DFT results

crystal & symmetry & theory & V/N [Å³ per atom] \\
\hline
B1 Co1 La1 Rh2 & P4/mmm, #123 & DFT (r2SCAN) & 14.9 \\
Cm5O4(SeO3)2Cl3 & C2/m & DFT (r2SCAN) & 17.4 \\
Ga1 H1 Na1 P1 & P3m1, #156 & MS2 & 17.5 \\
Br4 Cl2 Sn3 & P$\bar{3}$m1, #164 & DFT (LDA) & 30.2 \\